Simulation summary

PdV3O9 (C2/c) | DFT (r2SCAN) | m_e* at 12° from [101̄] 1.1 m0 | effective mass of electrons along the crystallographic b axis 1.3 m0 | m_e* at 11° from [101] 3.2 m0
Ca₂Cu₂AsSb (P6̄m2), under biaxial strain of -1.2% in the (101̄0) plane | MS-PBEl | density of states within about 0.2 eV of the Fermi energy 0.179 states/eV per atom | E(ε) − E(0) 2.900 meV per atom | average in-plane stress (σ_xx + σ_yy)/2 (tensile > 0) -1.541 GPa
Co₂GaGe (Fm3̄m) | BEEF-vdW | net magnetic moment μ 0.31 μB per atom
BaBe₂MnCl₈ (R3̄) | r2SCAN+U | electric field gradient V_zz at Ba 0.23 ×10²¹ V/m² | Ba quadrupolar asymmetry parameter η_Q 0.00 | size of the Ba NMR quadrupolar coupling C_Q 1.31 MHz | highest-frequency Ba NQR line 0.656 MHz | electric field gradient V_zz at Be -0.032 ×10²¹ V/m² | Be quadrupolar asymmetry parameter η_Q 0.00
CaLa₂HfO₆ (P2₁/c), at a temperature of 300 K | DFT (r2SCAN) | single-grain lattice thermal conductivity κ_l (a axis, 100 nm grain) 1.9 W m-1 K-1 | b-axis lattice thermal conductivity of a single 100 nm grain 1.6 W m-1 K-1 | κ_L ∥ c (within one 100 nm grain) 1.7 W m-1 K-1
CaZrIr (P4/nmm) | DFT (r2SCAN) | orbital-resolved DOS at E_F for Ca 3d (eV⁻¹ per Ca atom) 0.65 | orbital-resolved DOS at E_F for Zr 4d (eV⁻¹ per Zr atom) 1.54 | orbital-resolved DOS at E_F for Ir 5d (eV⁻¹ per Ir atom) 0.41
beryllium chloride(110) (P2₁3) | DFT (r2SCAN) | surface energy per unit area 0.06 J/m²
Li₂GeMoN₄ (I4̄), under biaxial strain of -1% in the (001) plane | DD-RSH-CAM | theoretical E_g 3.44 eV
Y₃AgN(130) (Imma) | DFT (r2SCAN) | work function 2.78 eV
löllingite (iron diarsenide), (101) surface plane, top layer As, then Fe | DFT (r2SCAN) | work function 4.93 eV
Zr6Zn5Sn (Immm) | DFT (r2SCAN) | imaginary part of the dielectric constant due to interband transitions at 3 eV 15 | imaginary part of the dielectric constant due to interband transitions at 5 eV 8.7
K₃(S₂O₇)(HSO₄) (P2₁/c) | DFT (r2SCAN) | average atomic basin volume of potassium from Bader analysis 19.8 Å^3 | average atomic basin volume of hydrogen from Bader analysis 1.3 Å^3 | average atomic basin volume of sulfur from Bader analysis 3.8 Å^3 | average atomic basin volume of oxygen from Bader analysis 17.0 Å^3